HSE06 predicts that Fr₄MgP₂ (francium magnesium phosphide) (R3̄m, No. 166) has a conventional cell volume (hexagonal axes) of 1014 Å³, a number of atoms in the cell of 21 and a volume per atom of 48.30 Å³.
mBEEF predicts that Hg₄Bi₇Sb (mercury bismuth antimonide) (P3m1, No. 156) has a unit-cell volume of 382.3 Å³ and a number of formula units Z of 1.
r2SCAN predicts that LuIn₂ intermetallic (Cmmm, No. 65) has a unit cell volume (Z = 4) of 288.7 Å³ and a volume per atom of 24.06 Å³.
r²SCAN+rVV10 predicts that BaAg intermetallic (Cmcm, No. 63) has a volume of the conventional unit cell of 283.4 Å³ and a number of formula units Z of 4.
MACE-MPA-0 (machine-learned potential) predicts that C49 HfSi₂ (Cmcm, No. 63) has a cell volume V of 193.4 Å³ and a number of formula units Z of 4.
PBE gives EuCd₂As₂ (europium cadmium arsenide) (P3̄m1, No. 164) a unit cell volume of 127.7 Å³, a number of formula units Z of 1 and a volume per atom of 25.53 Å³.
LDA gives WTaS₂Se₂ (P3̄m1, No. 164) a unit-cell volume (12 atoms) of 227.9 Å³.
MACE-MPA-0 (machine-learned potential) gives TaW₄Mo₅ intermetallic (P4/mmm, No. 123) a unit-cell volume (10 atoms) of 160.5 Å³.
r²SCAN+rVV10 gives BeIn₂Te₄ (beryllium indium telluride) (I4̄, No. 82) a cell volume V (Z = 2) of 442.5 Å³.
HSE06 predicts that GeSeS (I2₁2₁2₁, No. 24) has a unit cell volume of 320.0 Å³ and a number of atoms in the cell of 12.
LDA gives SnCdSSe (P4/mmm, No. 123) a conventional cell volume of 89.94 Å³ and a number of atoms in the cell of 4.
PBE predicts that Lu₆Cr₆Mn₁₇ intermetallic (Fm3̄m, No. 225) has a volume of the conventional unit cell of 1687 Å³ and a number of formula units Z of 4.
r²SCAN+rVV10 predicts that Ga₂S₃ (gallium sulfide) (Cmc2₁, No. 36) has a unit-cell volume (Z = 4) of 431.2 Å³.
PBE predicts that ScGaN₂ (scandium gallium nitride) (P3m1, No. 156) has a unit cell volume of 53.38 Å³ and a number of formula units Z of 1.
MACE-MPA-0 (machine-learned potential) gives CrZn (P4/nmm) a cell volume of 54.17 Å³ and a number of atoms in the cell of 4.
PBE predicts that LuRb₂Br₄Cl (Cmcm, No. 63) has a unit cell volume of 1282 Å³ and a number of atoms in the cell of 32.
r2SCAN predicts that Co₆Ni₄Pd₃Cu₁₁ intermetallic (I4/mmm, No. 139) has a unit cell volume of 555.4 Å³ and a number of atoms in the cell of 48.
PBE predicts that Mg₄ZnO₅ (magnesium zinc oxide) (Immm, No. 71) has a conventional cell volume of 198.2 Å³, a number of formula units Z of 2 and a volume per atom of 9.910 Å³.
PET-OMat-S (machine-learned potential) predicts that Rh₂CoSi (rhodium cobalt silicide) (I4/mmm, No. 139) has a volume of the conventional unit cell (Z = 2) of 101.7 Å³.
PBE gives SnO₂ (tin oxide) (I4̄, No. 82) a unit cell volume of 578.3 Å³ and a number of atoms in the cell of 24.
LAK predicts that IrPtAl₂ intermetallic (P4/mmm, No. 123) has a cell volume (4 atoms) of 56.29 Å³ and a volume per atom of 14.07 Å³.
r²SCAN+D4 gives SbSeCl (P321, No. 150) a unit cell volume of 1283 Å³, a number of atoms in the cell of 42 and a volume per atom of 30.54 Å³.
LDA predicts that W₃Mo₃Rh₂ intermetallic (P4̄m2, No. 115) has a unit cell volume of 118.0 Å³ and a number of formula units Z of 1.
r2SCAN predicts that RbHPo (Amm2) has a volume of the conventional unit cell of 408.9 Å³ and a number of formula units Z of 4.
r2SCAN gives Sr₂Au₄InGe₃ (strontium gold indium germanide) (P4̄m2, No. 115) a cell volume (Z = 1) of 222.4 Å³.
r2SCAN gives Na₂PdC₂ (sodium palladium carbide) (P3̄m1, No. 164) a unit cell volume of 89.19 Å³ and a number of formula units Z of 1.
HSE06+D3 predicts that LiH₃O₂ (C2/m, No. 12) has a unit cell volume of 174.5 Å³ and a number of atoms in the cell of 24.
MEAM (force field) predicts that MnFe₂Ni₃ intermetallic (P2/m, No. 10) has a cell volume (6 atoms) of 69.40 Å³.
PBEsol predicts that epsilon-Lu₂S₃ has a unit cell volume (hexagonal axes) of 693.6 Å³ and a number of atoms in the cell of 30.
r2SCAN gives Ti₆HfV₂In₃ intermetallic (Cmmm, No. 65) a volume of the conventional unit cell of 428.5 Å³ and a number of atoms in the cell of 24.
r2SCAN predicts that SnHgPb₂Te₂Se₂ (P2/m, No. 10) has a unit cell volume (8 atoms) of 241.5 Å³.
r²SCAN+rVV10 gives HfKO₂F (P4/mmm, No. 123) a unit-cell volume of 70.40 Å³, a number of atoms in the cell of 5 and a volume per atom of 14.08 Å³.